Calculated properties

Task: estimate the r2SCAN + spin-orbit coupling result for Na2CrHf2S6 in C2/m.
Answer: MAE density 0.045 MJ/m³ and magnetic anisotropy energy (MAE) 0.066 meV per magnetic atom

Q: What does r2SCAN give for Ca$_{2}$Mg$_{3}$Ga intermetallic in R-3m, #166 (remark: metallic, and in good metals electrons carry most of the heat)?
A: The bulk modulus divided by modulus of rigidity is 1.48, the longitudinal wave speed c$_{L}$ is 5.33 km s⁻¹, the transverse sound velocity is 3.18 km s⁻¹, the average sound speed v$_{avg}$ is 3.52 km s⁻¹, the Debye temperature T$_{D}$ is 355 K and the amorphous limit of the lattice thermal conductivity is 0.75 W/m-K.

Q: What does r2SCAN+rVV10 give for La4SiPTe2 in P2/m?
A: The La 5d electron count per atom (filled states) is 2.0, the La 4f electron count per atom (filled states) is 0.2, the occupied La 4f band centre relative to E$_{F}$ is -2.01 eV, the Si 3p electron count per atom (filled states) is 3.0, the occupied Si 3p band centre relative to E$_{F}$ is -1.29 eV and the P 3p electron count per atom (filled states) is 3.8.

Q: What does HSE06 + spin-orbit coupling give for Zr$_{2}$TiSe$_{6}$ (zirconium titanium selenide) in C2/m, #12?
A: The intrinsic conductivity normalised by the relaxation time τ at 300 K is 0.00035 ×10¹⁸ per Ω m s, the intrinsic conductivity normalised by the relaxation time τ at 600 K is 0.097 ×10¹⁸ per Ω m s and the intrinsic conductivity normalised by the relaxation time τ at 900 K is 0.83 ×10¹⁸ per Ω m s.